DFT-r2SCAN gives Sn₆Rh₄Mn (I4̄2m, tetragonal) a volume of the unit cell (22 atoms) of 453.9 Å³ and a volume per atom of 20.63 Å³.

r²SCAN+rVV10 gives SnSiO₃ (P2/c, monoclinic) a volume of the unit cell of 870.0 Å³ and a number of atoms in the cell of 60.

DFT-PBEsol predicts that LaTiPd2 (P4/mmm) has a volume of the unit cell (4 atoms) of 75.62 Å³.

DFT-r2SCAN predicts that LaAu7Zn5 (Imm2) has a volume of the unit cell of 454.2 Å³ and a number of atoms in the cell of 26.

DFT-PBEsol predicts that Al₆Pt₃Rh (P3m1, trigonal) has a volume of the unit cell of 156.9 Å³ and a number of atoms in the cell of 10.

DFT-PBEsol gives InAlGa₄N₆ (R3, rhombohedral) a volume of the unit cell (hexagonal axes, Z = 3) of 425.5 Å³ and a volume per atom of 11.82 Å³.

DFT-PBEsol gives RhV (Cmmm, orthorhombic) a volume of the unit cell (Z = 4) of 105.3 Å³.

PBE+D3(BJ) predicts that SnPbO₂ (P2₁/m, monoclinic) has a volume of the unit cell of 151.3 Å³ and a number of atoms in the cell of 8.